First-principles data

Q: What does DFT (r2SCAN) give for Rh₅AuAl₄ (P4/mmm)?
A: The unit cell volume (Z = 1) is 137.3 Å³.

Q: What does r2SCAN+rVV10 give for Nb3Co2Cu (P-3m1)?
A: The unit cell volume (6 atoms) is 84.44 Å³.